Simulation summary

PET-OMat-S (machine-learned potential) gives Ce2PdIn8 in P4/mmm a conventional cell volume (11 atoms) of 276.6 Å³ and a volume per atom of 25.14 Å³.

r2SCAN gives Mn2SeTe in P-6m2 a cell volume of 88.11 Å³, a number of formula units Z of 1 and a volume per atom of 22.03 Å³.

MACE-MPA-0 (machine-learned potential) predicts that SnTaO3 in C2 has a unit cell volume of 354.8 Å³ and a number of atoms in the cell of 20.

SevenNet-0 (machine-learned potential) gives K2NaGaCl6 in Fm-3m a cell volume V of 1080 Å³ and a number of atoms in the cell of 40.

LDA predicts that L10 PdPt in P4/mmm has a volume of the conventional unit cell of 28.97 Å³, a number of atoms in the cell of 2 and a volume per atom of 14.48 Å³.

SOGGA predicts that AuGeAs in P3m1 has a unit cell volume of 55.12 Å³ and a number of formula units Z of 1.

PBE gives BAl2N3 in Immm a cell volume V (Z = 2) of 90.30 Å³.

BEEF-vdW predicts that K2CaTiS4 in P2/m has a volume of the conventional unit cell of 194.6 Å³ and a number of atoms in the cell of 8.

HSE06 predicts that Al4SnSiTe2 in I-4 has a volume of the unit cell of 451.5 Å³, a number of formula units Z of 2 and a volume per atom of 28.22 Å³.

HSE06 predicts that RaNbO3 in P63/mmc has a cell volume V of 299.6 Å³ and a number of formula units Z of 4.

PBEsol predicts that Y2Ni3InGe4 in P-4m2 has a volume of the conventional unit cell (Z = 1) of 168.0 Å³ and a volume per atom of 16.80 Å³.

r2SCAN+rVV10 predicts that BiMo3Te3 in Imma has a cell volume of 778.7 Å³, a number of atoms in the cell of 28 and a volume per atom of 27.81 Å³.

vdW-DF3-opt2 gives Ni3V2O8 in Cmce a unit cell volume of 545.0 Å³ and a number of formula units Z of 4.

r2SCAN gives K2HgCl4 in C2/m a unit cell volume (14 atoms) of 407.9 Å³.

vdW-DF-cx gives ZrTiCl2 in R3m a unit cell volume (hexagonal axes) of 246.5 Å³, a number of formula units Z of 3 and a volume per atom of 20.54 Å³.

PBE0 predicts that Cs2PbZnF6 in P-3m1 has a unit-cell volume of 232.3 Å³ and a number of formula units Z of 1.

r2SCAN gives Nd3NiGa10 in Pmmm a unit cell volume of 273.8 Å³ and a number of atoms in the cell of 14.

PET-MAD-S 1.6+D3(BJ) (machine-learned potential) gives MgCdW2O8 in P2 a volume of the unit cell (12 atoms) of 139.3 Å³.

r2SCAN gives Zr6PdZn in Pm-3 a unit cell volume (8 atoms) of 164.6 Å³.

PBEsol predicts that BaAgNiAl5 in C2/m has a unit cell volume (Z = 4) of 610.6 Å³.

r2SCAN gives YCo9Si4 in I4/mcm a cell volume V of 674.8 Å³, a number of atoms in the cell of 56 and a volume per atom of 12.05 Å³.

PBE+D3(BJ) predicts that WSe3 in P-421m has a unit cell volume of 533.9 Å³ and a number of formula units Z of 4.

r2SCAN+SOC predicts that CaIn2Zn3 in P4/mmm has a unit-cell volume of 128.1 Å³, a number of atoms in the cell of 6 and a volume per atom of 21.35 Å³.

CHGNet 0.3.0+D3(BJ) (machine-learned potential) predicts that ZrPtS2Se2 in C2/m has a cell volume of 244.3 Å³ and a number of formula units Z of 2.